Computed values

Formula; Symmetry; Method; Energy width of the hyperbolic regime [eV]; Chroma; CIE L*; Color coordinate a*; b* component in CIE L*a*b* color space; Smallest eigenvalue of the plasma frequency tensor [eV]
BaPt2B2; I4/mmm; DFT-r2SCAN; 0.00; 1; 72; 1; -1; 3.50